Simulation summary

HSE06 + spin-orbit coupling gives free carriers (electrons) in ZnCaSrSb₂ (Cmc2₁, #36) a Seebeck coefficient S at T = 600 K and doping concentration 1e+18 cm⁻³ of -390 uV/K, a Seebeck coefficient S at T = 600 K and doping concentration 1e+19 cm⁻³ of -269 uV/K and a Seebeck coefficient S at T = 600 K and doping concentration 1e+20 cm⁻³ of -104 uV/K.
HSE06 + spin-orbit coupling predicts that free carriers (electrons) in Sr₂PO₃N (Pnma, #62) has a Seebeck coefficient S at T = 600 K and doping concentration 1e+18 cm⁻³ of -489 uV/K, a Seebeck coefficient S at T = 600 K and doping concentration 1e+19 cm⁻³ of -293 uV/K and a Seebeck coefficient S at T = 600 K and doping concentration 1e+20 cm⁻³ of -121 uV/K.
DFT-HSE06 gives hole transport in half-Heusler BiPdNd a Seebeck coefficient S at T = 600 K and doping concentration 1e+18 cm⁻³ of 144 uV/K, a Seebeck coefficient S at T = 600 K and doping concentration 1e+19 cm⁻³ of 273 uV/K and a Seebeck coefficient S at T = 600 K and doping concentration 1e+20 cm⁻³ of 129 uV/K.
r2SCAN + spin-orbit coupling gives hole transport in Nb₂CaO₆ (C2/m, #12) a Seebeck coefficient S at T = 600 K and doping concentration 1e+18 cm⁻³ of 777 uV/K, a Seebeck coefficient S at T = 600 K and doping concentration 1e+19 cm⁻³ of 579 uV/K, a Seebeck coefficient S at T = 600 K and doping concentration 1e+20 cm⁻³ of 383 uV/K and a Seebeck coefficient S at T = 600 K and doping concentration 1e+21 cm⁻³ of 205 uV/K.
r2SCAN + spin-orbit coupling gives hole transport in GaH₂P₃O₁₀·2H₂O (P2/c, #13) (remark: The holes are so heavy that they may hop rather than move in bands, which the calculation assumes) a Seebeck coefficient S at T = 600 K and doping concentration 1e+18 cm⁻³ of 758 uV/K, a Seebeck coefficient S at T = 600 K and doping concentration 1e+19 cm⁻³ of 559 uV/K, a Seebeck coefficient S at T = 600 K and doping concentration 1e+20 cm⁻³ of 360 uV/K and a Seebeck coefficient S at T = 600 K and doping concentration 1e+21 cm⁻³ of 161 uV/K.
HSE06 + spin-orbit coupling predicts that hole transport in PdCs₂C₂ (P-3m1, #164) has a Seebeck coefficient S at T = 600 K and doping concentration 1e+18 cm⁻³ of 754 uV/K, a Seebeck coefficient S at T = 600 K and doping concentration 1e+19 cm⁻³ of 555 uV/K, a Seebeck coefficient S at T = 600 K and doping concentration 1e+20 cm⁻³ of 357 uV/K and a Seebeck coefficient S at T = 600 K and doping concentration 1e+21 cm⁻³ of 163 uV/K.
HSE06 + spin-orbit coupling gives hole transport in Ba₂GeS₄ (Pnma, #62) a Seebeck coefficient S at T = 600 K and doping concentration 1e+18 cm⁻³ of 670 uV/K, a Seebeck coefficient S at T = 600 K and doping concentration 1e+19 cm⁻³ of 472 uV/K, a Seebeck coefficient S at T = 600 K and doping concentration 1e+20 cm⁻³ of 282 uV/K and a Seebeck coefficient S at T = 600 K and doping concentration 1e+21 cm⁻³ of 124 uV/K.
r2SCAN + spin-orbit coupling predicts that free carriers (electrons) in Ba₃NF₃ (P2₁/m, #11) has a Seebeck coefficient S at T = 600 K and doping concentration 1e+18 cm⁻³ of -586 uV/K, a Seebeck coefficient S at T = 600 K and doping concentration 1e+19 cm⁻³ of -388 uV/K, a Seebeck coefficient S at T = 600 K and doping concentration 1e+20 cm⁻³ of -195 uV/K and a Seebeck coefficient S at T = 600 K and doping concentration 1e+21 cm⁻³ of -61 uV/K.
HSE06 + spin-orbit coupling gives holes in MgScRhO4 (Imma) a Seebeck coefficient S at T = 600 K and doping concentration 1e+18 cm⁻³ of 665 uV/K, a Seebeck coefficient S at T = 600 K and doping concentration 1e+19 cm⁻³ of 467 uV/K, a Seebeck coefficient S at T = 600 K and doping concentration 1e+20 cm⁻³ of 274 uV/K and a Seebeck coefficient S at T = 600 K and doping concentration 1e+21 cm⁻³ of 119 uV/K.
HSE06 + spin-orbit coupling predicts that free carriers (electrons) in WCaBa₂N₄ (Fddd, #70) has a Seebeck coefficient S at T = 600 K and doping concentration 1e+18 cm⁻³ of -674 uV/K, a Seebeck coefficient S at T = 600 K and doping concentration 1e+19 cm⁻³ of -476 uV/K, a Seebeck coefficient S at T = 600 K and doping concentration 1e+20 cm⁻³ of -282 uV/K and a Seebeck coefficient S at T = 600 K and doping concentration 1e+21 cm⁻³ of -110 uV/K.
r2SCAN + spin-orbit coupling predicts that holes in Zn3WN4 (Pmn21) has a Seebeck coefficient S at T = 600 K and doping concentration 1e+18 cm⁻³ of 668 uV/K, a Seebeck coefficient S at T = 600 K and doping concentration 1e+19 cm⁻³ of 470 uV/K, a Seebeck coefficient S at T = 600 K and doping concentration 1e+20 cm⁻³ of 281 uV/K and a Seebeck coefficient S at T = 600 K and doping concentration 1e+21 cm⁻³ of 134 uV/K.
r2SCAN + spin-orbit coupling predicts that hole transport in C₁₄H₁₂CdN₈S₂ (P-1, #2) (remark: The holes are so heavy that they may hop rather than move in bands, which the calculation assumes) has a Seebeck coefficient S at T = 600 K and doping concentration 1e+18 cm⁻³ of 784 uV/K, a Seebeck coefficient S at T = 600 K and doping concentration 1e+19 cm⁻³ of 586 uV/K, a Seebeck coefficient S at T = 600 K and doping concentration 1e+20 cm⁻³ of 388 uV/K and a Seebeck coefficient S at T = 600 K and doping concentration 1e+21 cm⁻³ of 199 uV/K.
r2SCAN + spin-orbit coupling gives free carriers (electrons) in InNaO₂ (R-3m, #166) a Seebeck coefficient S at T = 600 K and doping concentration 1e+18 cm⁻³ of -430 uV/K, a Seebeck coefficient S at T = 600 K and doping concentration 1e+19 cm⁻³ of -238 uV/K and a Seebeck coefficient S at T = 600 K and doping concentration 1e+20 cm⁻³ of -84 uV/K.
r2SCAN + spin-orbit coupling predicts that hole transport in antiperovskite AlSc₃C (Pm-3m, #221) (remark: The undoped crystal's own electrons and holes change the coefficient by 10 μV/K or more up to 10²⁰ per cm³ at 300 K, up to 10²¹ at 600 K and up to 10²¹ at 900 K, and the second set's often at heavier doping and lower temperature too. Those values, of which some even have their sign reversed, hang on the overlap, and on giving electrons and holes the same relaxation time. r2SCAN can close a real gap. HSE06 gives these bands no gap) has a Seebeck coefficient S at T = 600 K and doping concentration 1e+18 cm⁻³ of -31 uV/K, a Seebeck coefficient S at T = 600 K and doping concentration 1e+19 cm⁻³ of -30 uV/K, a Seebeck coefficient S at T = 600 K and doping concentration 1e+20 cm⁻³ of -17 uV/K and a Seebeck coefficient S at T = 600 K and doping concentration 1e+21 cm⁻³ of 78 uV/K.
r2SCAN + spin-orbit coupling predicts that hole transport in La₂Si₃O₉ (P6₃/m, #176) has a Seebeck coefficient S at T = 600 K and doping concentration 1e+18 cm⁻³ of 763 uV/K, a Seebeck coefficient S at T = 600 K and doping concentration 1e+19 cm⁻³ of 564 uV/K, a Seebeck coefficient S at T = 600 K and doping concentration 1e+20 cm⁻³ of 366 uV/K and a Seebeck coefficient S at T = 600 K and doping concentration 1e+21 cm⁻³ of 168 uV/K.
r2SCAN + spin-orbit coupling predicts that holes in Cu(NH3)2Br (C2/c) has a Seebeck coefficient S at T = 600 K and doping concentration 1e+18 cm⁻³ of 690 uV/K, a Seebeck coefficient S at T = 600 K and doping concentration 1e+19 cm⁻³ of 491 uV/K, a Seebeck coefficient S at T = 600 K and doping concentration 1e+20 cm⁻³ of 294 uV/K and a Seebeck coefficient S at T = 600 K and doping concentration 1e+21 cm⁻³ of 108 uV/K.